Calculated properties

compound, space group, method, result
FeIn17Mo3O36, P1, r²SCAN, volume of the unit cell (57 atoms) 697.1 Å³
hexagonal HfWN2, "P-6m2, hexagonal", r²SCAN, volume of the unit cell (Z = 1) 50.20 Å³
monoclinic SrGeSb2O8, "C2/m, monoclinic", r²SCAN, unit cell volume (Z = 2) 342.5 Å³
rhombohedral Pt4Cu3, "R3, rhombohedral", PBEsol, conventional cell volume (hexagonal axes) 284.9 Å³; number of formula units Z 3; volume per atom 13.57 Å³
triclinic Ga4TeS3Se2, "P1, triclinic", MACE-MPA-0 (machine-learned potential), unit cell volume 258.5 Å³; number of formula units Z 1
orthorhombic K2SnP2, "Ibam, orthorhombic", r²SCAN+rVV10, volume of the conventional unit cell (20 atoms) 616.6 Å³
rhombohedral Sc2AgZn16, "R3m, rhombohedral", r²SCAN, unit cell volume (hexagonal axes) 857.9 Å³; number of formula units Z 3; volume per atom 15.05 Å³
NaLiTe, P4/nmm, HSE06+D3, cell volume 149.5 Å³; number of formula units Z 2
A7 elemental phosphorus, "R-3m, rhombohedral", PET-OMAD-S (machine-learned potential), "volume of the conventional unit cell (hexagonal axes, 6 atoms) 89.57 Å³"
trigonal Nb2S3Se, "P3m1, trigonal", PBE+D3(BJ), unit cell volume (6 atoms) 112.4 Å³
Pt2PdGe, C2/m, r²SCAN, cell volume (Z = 4) 243.5 Å³
tetragonal RhIr2Mg3, "P4/mmm, tetragonal", rVV10, cell volume V 92.75 Å³; number of formula units Z 1